Computed values

We ran r2SCAN on tetragonal strontium rhodium gallium arsenide (Sr$_{2}$Rh$_{4}$GaAs$_{3}$) (P-4m2, No. 115) and found that its formation energy is -0.84 eV per atom.
When orthorhombic InLi$_{2}$BS$_{4}$ (Aem2, No. 39) is calculated with LDA (remark: doubtful: it includes the strain energy of another functional's geometry), the formation energy is -0.93 eV per atom.
We ran LDA on tetragonal intermetallic Ca$_{5}$Mg (P4/mmm, No. 123) (remark: doubtful: it includes the strain energy of another functional's geometry) and found that its formation energy is 0.00 eV per atom.
When orthorhombic Li$_{2}$CoPO$_{4}$F (Pnma, No. 62) is calculated with r2SCAN+U, the formation energy is -2.48 eV per atom.
We ran r2SCAN on anticotunnite dilithium oxide and found that its formation energy is -1.96 eV per atom. Measurements on Li2O (Fm-3m) find a formation enthalpy of -596 kJ/mol (298 K).
When CsKTeO3 (P-3m1) is calculated with r2SCAN, the formation energy is -1.64 eV per atom.
When Ti2Si (I4/mcm) is calculated with mBEEF, the formation energy is -0.66 eV per atom.
When SnTe2 (Ibam) is calculated with r2SCAN+rVV10, the formation energy is -0.10 eV per atom.
When Sr3S2Cl2 (C2/m) is calculated with r2SCAN+rVV10, the formation energy is -2.58 eV per atom.
When Ti5ZnGa2 (I4/mmm) is calculated with HSE06 (remark: doubtful: it includes the strain energy of another functional's geometry), the formation energy is -0.28 eV per atom.
When tetragonal calcium rhodium nitride (CaRhN) (P4/mmm, No. 123) is calculated with r2SCAN-L, the formation energy is -0.73 eV per atom.
When triclinic calcium copper nitride (Ca$_{2}$Cu$_{5}$N$_{3}$) (P1, No. 1) is calculated with r2SCAN, the formation energy is -0.35 eV per atom.
We ran r2SCAN on tetragonal CoKC$_{4}$O$_{4}$ (I-4, No. 82) and found that its formation energy is -0.90 eV per atom.
We ran MS-B86bl on Sr2Ir2Al7Cd (P2/m) (remark: doubtful: it includes the strain energy of another functional's geometry) and found that its formation energy is -0.45 eV per atom.
We ran r2SCAN on trigonal zirconium gallium carbide (ZrGa$_{4}$C$_{4}$) (P-3m1, No. 164) and found that its formation energy is 0.12 eV per atom.
We ran r2SCAN on tetragonal intermetallic Sr$_{2}$Ag$_{3}$InGa$_{4}$ (P-4m2, No. 115) and found that its formation energy is -0.36 eV per atom.